Calculated properties

| formula | space group | theory | remark | result |
|---|---|---|---|---|
| Hg2MnI6 | C2/m, No. 12 | r2SCAN+U+rVV10 | the magnetic order is undecided | magnetic moment 5.00 μB/formula unit |
| Li4AgCl6 | Cc, No. 9 | DFT-r2SCAN | - | magnetic moment 0.00 μB/formula unit |
| GaTa4Te6Se2 | Imm2, No. 44 | r2SCAN+rVV10 | - | net moment 1.00 μB/formula unit |
| CrGe3Te5 | P3m1, No. 156 | r2SCAN+rVV10 | the magnetic order is undecided | net magnetic moment 0.00 μB/formula unit |
| TaFe | Pm-3m | WC | - | magnetic moment per formula unit 0.86 μB |
| Ti3MoGa2 | Cmmm, No. 65 | DFT-r2SCAN | - | net magnetic moment 0.00 μB/formula unit |
| InNiGaF6 | P312, No. 149 | DFT-HSE06 | - | magnetic moment 2.00 μB/formula unit |
| LiNi3O4 | C2/m, No. 12 | r2SCAN+U | - | total spin moment per formula unit 1.00 μB |
| SrRhF6 | R-3, No. 148 | DFT-PBEsol | - | net magnetic moment per f.u. 1.00 Bohr magnetons |
| hexagonal BaVS3 | P63/mmc | DFT-r2SCAN | - | net moment per formula unit 1.0 μB |
| NaCl-type UN | - | optB86b-vdW | - | magnetic moment 1.3 μB per formula unit |
| Bi3GaSe6 | P2_1/m, No. 11 | r2SCAN+rVV10 | - | magnetic moment 0.00 μB/formula unit |